{"compound": "Li3Au2Ga3", "space_group": "P-4m2", "method": "DFT (PBEsol)", "formation energy [eV per atom]": -0.5}
{"compound": "Fe2IrGe", "space_group": "F-43m", "method": "r2SCAN meta-GGA", "spin polarisation of the current [%]": 74, "lowest plasma frequency of any direction [eV]": 5.56, "highest plasma frequency of any direction [eV]": 5.56, "resistivity times mean free path [10⁻¹⁶ Ω m²]": 10.4, "resistivity times mean free path, along the best axis [10⁻¹⁶ Ω m²]": 10.4, "resistivity times mean free path, along the worst axis [10⁻¹⁶ Ω m²]": 10.4}